Computed values

Task: estimate the r²SCAN+U+rVV10 result for C₁₂H₂₄Cl₂N₄NiO₁₈Sr₂ (P1̄, triclinic).
Answer: quadrupole coupling size (Ni) 15.6 MHz, highest NQR line (Ni) 8.18 MHz, field gradient Vzz (Cl) -4.14 ×10²¹ V/m², field gradient's asymmetry (Cl) 0.56, quadrupole coupling size (Cl) 8.17 MHz and highest NQR line (Cl) 4.30 MHz

Q: What does r2SCAN give for Mg₃Zn₂In (P4/mmm, tetragonal)?
A: The quadrupole coupling size (In) is 29.7 MHz and the highest NQR line (In) is 4.95 MHz.